DFT results

We ran r2SCAN+U on triclinic FeSc2TiO6 (space group No. 1) and found that its electron effective mass m_e* at 5° from a is 4.6 m_e, its electron effective mass m_e* at 27° to [011] is 9.0 m_e and its electron effective mass m_e* at 15° to [11−1] is 20 m_e. When triclinic TlCu2TeCl8 (space group No. 2) is calculated with r2SCAN+rVV10, the electron effective mass m_e* at 6° to [11−1] is 0.90 m_e, the electron effective mass m_e* at 22° to [1−1−1] is 8.7 m_e and the electron effective mass m_e* at 11° to [101] is 13 m_e. When monoclinic Tl3LaY2S6 (space group No. 12) is calculated with r2SCAN+rVV10, the m_e* at 3° from the ab-plane normal is 1.0 m_e, the electron effective mass m_e* at 3° from a is 1.2 m_e and the b-axis electron effective mass is 1.3 m_e. When Pr4O3Br4 (space group Pmm2) is calculated with r²SCAN, the electron effective mass along c is 0.74 m_e, the conduction-band effective mass along a is 0.96 m_e and the b-axis electron effective mass is 3.2 m_e. When Dy2GeTaN5 (space group Cmc21) is calculated with r²SCAN, the conduction-band effective mass along a is 0.19 m_e, the electron effective mass along c is 0.72 m_e and the b-axis electron effective mass is 1.1 m_e. We ran r2SCAN+rVV10 on orthorhombic CdC10N2H8I2 (space group No. 65) and found that its electron effective mass along c is 2.1 m_e, its b-axis electron effective mass is 8.9 m_e and its conduction-band effective mass along a is 20 m_e. We ran r²SCAN on BaY2Mo4O16 (space group C2/c) and found that its electron effective mass m_e* at 29° from a is 11 m_e, its b-axis electron effective mass is 18 m_e and its electron effective mass m_e* at 16° to [101] is 19 m_e. We ran r2SCAN+rVV10 on Y2AgAuS4 (space group P-6m2) and found that its effective mass of conduction electrons within the a–b plane is 0.92 m_e and its electron effective mass along c is 0.44 m_e. We ran r2SCAN+rVV10 on triclinic C6H4N3Cl (space group No. 2) and found that its electron effective mass m_e* at 9° to [1−11] is 3.8 m_e, its electron effective mass m_e* at 6° to [11−1] is 6.9 m_e and its electron effective mass m_e* at 6° to [1−1−1] is 16 m_e. When monoclinic PdTiSe2 (space group No. 12) is calculated with r2SCAN+rVV10, the b-axis electron effective mass is 0.98 m_e, the m_e* (18° from [001]) is 1.3 m_e and the effective mass of conduction electrons along a direction inclined 18° to the reciprocal lattice vector a* is 2.9 m_e. When Ca2PtH4 (space group Pmmn) is calculated with r²SCAN, the conduction-band effective mass along a is 0.54 m_e, the b-axis electron effective mass is 0.56 m_e and the electron effective mass along c is 1.1 m_e. We ran r²SCAN on Dy6CrSi2S14 (space group P1) and found that its electron effective mass m_e* at 10° to [1−10] is 1.7 m_e, its electron effective mass m_e* at 22° from a is 2.0 m_e and its m_e* at 7° from the ab-plane normal is 12 m_e.